Simulation summary

When V4CrCN4 (space group I4mm) is calculated with SevenNet-l3i5 (machine-learned potential), the volume of the conventional unit cell (20 atoms) is 176.3 Å³.

When Li3CoNi4O8 (space group C2/m) is calculated with PBE+U, the volume of the conventional unit cell is 279.7 Å³ and the number of formula units Z is 2.

We ran PBEsol on Li5Mg3 (space group Cmmm) and found that its volume of the conventional unit cell (Z = 2) is 318.8 Å³ and its volume per atom is 19.92 Å³.

When RhAsTe (space group P21/c) is calculated with MACE-MPA-0 (machine-learned potential), the volume of the conventional unit cell is 252.4 Å³ and the number of atoms in the cell is 12.

We ran PBE on Ti2CN (space group P4/mmm) and found that its volume of the conventional unit cell is 39.51 Å³ and its number of formula units Z is 1.

When ScTlSeTe (space group R3m) is calculated with MACE-MPA-0 (machine-learned potential), the volume of the conventional unit cell (hexagonal axes, Z = 3) is 352.2 Å³.

We ran r²SCAN+rVV10 on K2Ag2PaSe4 (space group C2/m) and found that its volume of the conventional unit cell is 480.8 Å³ and its number of formula units Z is 2.

When CePdAs (space group P63/mmc) is calculated with PET-OMat-S (machine-learned potential), the volume of the conventional unit cell (6 atoms) is 129.2 Å³.